When cubic perovskite BaRuO3 (Pm-3m, cubic) is calculated with vdW-DF-C09, the magnetic moment is 1.43 μB/formula unit.

We ran r2SCAN+rVV10 on Ba3Pb6As4S15 (R3m, rhombohedral) and found that its magnetic moment is 0.00 μB/formula unit.

When CdCoF4 (P4/mmm, tetragonal) is calculated with LDA+U, the magnetic moment is 0.00 μB/formula unit.

We ran r2SCAN meta-GGA on scheelite-type ZrGeO4 and found that its magnetic moment is 0.00 μB/formula unit.

We ran r2SCAN+U on Mg2CoO4 (P4122, tetragonal) and found that its magnetic moment is 0.00 μB/formula unit.

We ran r2SCAN+rVV10 on C3H5NS2 (P-1, triclinic) and found that its magnetic moment is 0.00 μB/formula unit.

We ran r2SCAN+rVV10 on NiGa2S4 (P-3m1, trigonal) and found that its magnetic moment is 0.00 μB/formula unit.

When Li2VF5 (C2/c) is calculated with r2SCAN+U, the magnetic moment is 0.00 μB/formula unit.

When Ba2GdInTe5 (Cmc21) is calculated with RPBE (remark: in its own antiferromagnetic order), the magnetic moment is 0.00 μB/formula unit.

When L12 MgAg3 is calculated with r2SCAN meta-GGA, the magnetic moment is 0.00 μB/formula unit.

We ran r2SCAN meta-GGA on KP4N7 (Pnma, orthorhombic) and found that its magnetic moment is 0.00 μB/formula unit.

We ran r2SCAN+rVV10 on AgPbOBr (P4/nmm, tetragonal) and found that its magnetic moment is 0.00 μB/formula unit.